NbTaSeTe3 [P3m1]
functional: rev-vdW-DF2
unit cell volume: 154.4 Å³
number of atoms in the cell: 6

BeSTe$_3$Zn$_3$ [R3m, rhombohedral]
functional: optB88-vdW
unit cell volume (hexagonal axes, Z = 3): 607.0 Å³

B1 SY
functional: AM05
unit cell volume: 163.4 Å³
number of formula units Z: 4

Bi$_2$O$_6$Ra [P$\bar{3}$1m, trigonal]
functional: PET-MAD-S 1.6 (machine-learned potential)
unit cell volume (9 atoms): 160.0 Å³

Lu$_2$N$_3$Zr [P$\bar{3}$m1, trigonal]
functional: DFT (r2SCAN)
unit cell volume (Z = 1): 76.56 Å³

Pb2SnZrO6 [P4/mmm]
functional: DFT (PBEsol)
unit cell volume: 138.9 Å³
number of formula units Z: 1
volume per atom: 13.89 Å³

CaGaPd [P2$_1$/c, monoclinic]
functional: hybrid DFT (HSE06)
unit cell volume (12 atoms): 253.3 Å³

In3BAs3Sb [Pmm2]
functional: DFT (r2SCAN)
unit cell volume (8 atoms): 205.0 Å³